Computed values

At the r2SCAN+rVV10 with HSE06 band edges level, interstitial H in ordered Bi$_{2}$Se$_{1.5}$S$_{1.5}$ [Pmc2$_{1}$, No. 26] shows a transition level ε(-1/+1) measured from the VBM of 1.47 eV and a transition level ε(-1/+1) measured down from the CBM of 0.21 eV.
According to r2SCAN with spin–orbit coupling, holes in Nb2Co2InSb [I-42d] (remark: The undoped crystal's own electrons and holes change the coefficient by 10 μV/K or more up to 10¹⁹ per cm³ at 900 K, and the second set's often at heavier doping and lower temperature too. Those values hang on the gap, and on giving electrons and holes the same relaxation time. HSE06 gives these bands a gap of 0.89 eV) has a S at carrier concentration 1e+18 cm⁻³ and T = 600 K of 561 uV/K, a S at carrier concentration 1e+19 cm⁻³ and T = 600 K of 370 uV/K, a S at carrier concentration 1e+20 cm⁻³ and T = 600 K of 202 uV/K and a S at carrier concentration 1e+21 cm⁻³ and T = 600 K of 105 uV/K.